Calculated properties

botallackite (Cu2(OH)3Cl); r2SCAN+rVV10; elastic constant (C11) 82.4 GPa; elastic constant (C12) 38.3 GPa; elastic constant (C13) 27.6 GPa; elastic constant (C22) 129 GPa; elastic constant (C23) 27.5 GPa; elastic constant (C33) 66.6 GPa
Ba4As2S (space group Fd-3m); r2SCAN+rVV10; mean electron effective mass 0.44 electron masses
intermetallic Sr6RhGa2 (space group P-62m, no. 189); r2SCAN; permittivity at 633 nm (ε1) -8.2; permittivity at 633 nm (ε2) 12
geikielite (MgTiO3) (space group R-3, no. 148), evaluated at temperature T = 300 K; r2SCAN; lattice thermal conductivity 12 W/(m K); isotopically pure lattice thermal conductivity 12 W/(m K); lattice thermal conductivity in 100 nm grains 7.6 W/(m K); lattice thermal diffusivity 4.1 mm²/s; isochoric heat capacity 2.95 MJ/(m³ K); heat capacity weighted anharmonic linewidth percent of frequency 1.8 [lab value: thermal conductivity 6.7 W/(m K) (ceramic, 298 K, 1.7% porosity)]